DFT results

* Sr₂ZnAs (Amm2): r2SCAN+rVV10 field gradient Vzz (Zn) 2.28 ×10²¹ V/m², field gradient's asymmetry (Zn) 0.32, quadrupole coupling size (Zn) 6.74 MHz, highest NQR line (Zn) 1.98 MHz, field gradient Vzz (As) -7.93 ×10²¹ V/m², field gradient's asymmetry (As) 0.42
* La4Ir2Se (R-3m): r2SCAN+rVV10 field gradient Vzz (Se) 0.89 ×10²¹ V/m², field gradient's asymmetry (Se) 0.00
* C₂H₈Cl₂CoN₄S₂ (Cc): r2SCAN+rVV10 field gradient Vzz (Co) 5.14 ×10²¹ V/m², field gradient's asymmetry (Co) 0.99, quadrupole coupling size (Co) 52.2 MHz, highest NQR line (Co) 10.0 MHz
* BiCr₂TaO₈ (Cmmm): r2SCAN+U field gradient Vzz (Bi) -32.1 ×10²¹ V/m², field gradient's asymmetry (Bi) 0.46, quadrupole coupling size (Bi) 328 MHz, highest NQR line (Bi) 53.7 MHz, field gradient Vzz (Cr) 2.00 ×10²¹ V/m², field gradient's asymmetry (Cr) 0.33
* AgSb2S4 (C2/c): r²SCAN field gradient Vzz (Ag) -1.12 ×10²¹ V/m², field gradient's asymmetry (Ag) 0.66
* Ca2MnTaO6 (P-1): r2SCAN+U field gradient Vzz (Ca) -2.61 ×10²¹ V/m², field gradient's asymmetry (Ca) 0.54, quadrupole coupling size (Ca) 2.58 MHz, highest NQR line (Ca) 0.536 MHz, field gradient Vzz (Mn) -3.91 ×10²¹ V/m², field gradient's asymmetry (Mn) 0.15
* KAcSe₄ (P4/nbm): r2SCAN+rVV10 field gradient Vzz (Se) 56.8 ×10²¹ V/m², field gradient's asymmetry (Se) 0.03
* MgFe₂CoC (P4/mmm): r²SCAN field gradient Vzz (Co) -4.27 ×10²¹ V/m², field gradient's asymmetry (Co) 0.59, quadrupole coupling size (Co) 43.3 MHz, highest NQR line (Co) 8.95 MHz, field gradient Vzz (C) 0.55 ×10²¹ V/m², field gradient's asymmetry (C) 0.41
* Sc₃Hf₅P₈ (R-3m): r²SCAN field gradient Vzz (Sc) -0.35 ×10²¹ V/m², field gradient's asymmetry (Sc) 0.48, quadrupole coupling size (Sc) 1.84 MHz, highest NQR line (Sc) 0.386 MHz
* La₄SiPS₂ (P2/m): r2SCAN+rVV10 field gradient Vzz (Si) 0.23 ×10²¹ V/m², field gradient's asymmetry (Si) 0.85, field gradient Vzz (P) 0.70 ×10²¹ V/m², field gradient's asymmetry (P) 0.44
* BaPt₂SnSb (P2₁/m): r²SCAN field gradient Vzz (Sb) -19.9 ×10²¹ V/m², field gradient's asymmetry (Sb) 0.32, quadrupole coupling size (Sb) 261 MHz, highest NQR line (Sb) 76.7 MHz
* Rb₃Ag₂PdCl₉ (P-3m1): r2SCAN+rVV10 field gradient Vzz (Ag) 0.60 ×10²¹ V/m², field gradient's asymmetry (Ag) 0.00